Computed values

| formula | symmetry | case | theory | v_median of heat carriers along the axis of largest κ [km s⁻¹] | κ-weighted median phonon lifetime for transport along the most conductive direction [ps] |
|---|---|---|---|---|---|
| ordered W0.75Mo0.25Te1.5Se0.5 | P-6m2 | for T = 600 K | r²SCAN+rVV10 | 1.9 | 24 |